First-principles data

| compound | space group | case | theory | remark | result |
|---|---|---|---|---|---|
| AuSiAs | R3m | +3% strain applied along the [11-20] axis | GGA-PBEsol | doubtful | static dielectric constant 13.8 |
| orthorhombic MgGeN2(010)/cubic MgAl2O4(111) junction | - | - | r2SCAN+rVV10 with HSE06 band edges | - | valence offset (film less substrate) 1.44 eV; conduction offset (film less substrate) -1.66 eV |
| LuWN3 | R3c | - | SevenNet-0 (machine-learned potential) | - | elastic constant C11 186.5 GPa; elastic constant C12 129.7 GPa; elastic constant C13 80.17 GPa; elastic constant C33 144.8 GPa; elastic constant C44 1.63 GPa |
| AgBC4P4 | P-43m | - | GW (G₀W₀@HSE06) | - | computed band gap 5.59 eV |